First-principles data

[SCAN] SbS (No. 194): cell volume V = 90.45 Å³, number of formula units Z = 2
[r2SCAN+D3(BJ)] Ti2N2Se (No. 164): unit-cell volume (Z = 1) = 63.24 Å³
[rev-vdW-DF2] alpha-quartz SiO2: unit cell volume (Z = 3) = 111.2 Å³
[DFT-PBEsol] Fe3CoMnNi (No. 99): unit cell volume = 66.03 Å³, number of formula units Z = 1
[DFT-r2SCAN] Cd3SSe2 (No. 186): volume of the conventional unit cell = 332.1 Å³, number of formula units Z = 2
[DFT (LDA)] fluorite-type CoSi2 (Fm-3m): unit-cell volume (Z = 4) = 147.8 Å³, volume per atom = 12.32 Å³
[r2SCAN+rVV10] MgCdCl2 (No. 12): cell volume = 202.0 Å³, number of formula units Z = 2, volume per atom = 25.25 Å³
[DFT-r2SCAN] Ba5Sb2OSe (P4/mmm): cell volume = 336.1 Å³, number of formula units Z = 1
[DFT-r2SCAN] InGaAl3As5 (Imm2): cell volume V = 477.7 Å³, number of formula units Z = 2, volume per atom = 23.89 Å³
[r2SCAN+rVV10] BiSe2 (No. 12): volume of the conventional unit cell (Z = 8) = 670.3 Å³
[vdW-DF-cx] Na2Ag2Cl3Br (No. 123): unit cell volume = 176.5 Å³, number of formula units Z = 1
[HISS+SOC] ordered LaCuAl0.5In0.5Ga2 (No. 25): cell volume (10 atoms) = 198.9 Å³